Computed values

r²SCAN predicts that Ba3Mo2O6N2 (R-3m) has a density-of-states mass of conduction electrons of 3.3 m0, a conduction band effective density of states Nc at 300 K of 1.5e+20 cm⁻³, a ΔE to next CB of 0.27 eV, an effective mass of holes of 4.8 m0, a density-of-states mass md* for holes of 11 m0 and an effective DOS Nv (T = 300 K) of 9.7e+20 cm⁻³.
r2SCAN+rVV10 predicts that C7H11N3O5 (P21) has a density-of-states mass of conduction electrons of 19 m0, a conduction band effective density of states Nc at 300 K of 2e+21 cm⁻³, a ΔE to next CB of 0.00 eV, an effective mass of holes of 12 m0, a density-of-states mass md* for holes of 8.2 m0 and an effective DOS Nv (T = 300 K) of 5.9e+20 cm⁻³.